Q: What does GGA-PBEsol give for Ir2In2O7 (Fd-3m, cubic)?
A: The volume of the unit cell (Z = 8) is 1003 Å³.

Q: What does r²SCAN give for Ga3RuY3 (C2/m, monoclinic)?
A: The cell volume is 613.8 Å³, the number of atoms in the cell is 28 and the volume per atom is 21.92 Å³.